Calculated properties

DFT (r2SCAN) run on InNbTi2 (P4/mmm, #123) finished: wavelength (dip in reflectance) = 720 nm, reflectance (dip in reflectance) = 51 %
DFT (r2SCAN) run on NiCoMnSi (F-43m, #216) finished: wavelength (dip in reflectance) = 430 nm, reflectance (dip in reflectance) = 32 %
DFT (r2SCAN) run on AuNiSc2C (P4/mmm, #123) finished: wavelength (dip in reflectance) = 650 nm, reflectance (dip in reflectance) = 45 %
DFT (r2SCAN) run on Sc4BSe3 (Cmmm, #65) finished: wavelength (dip in reflectance) = 420 nm, reflectance (dip in reflectance) = 28 %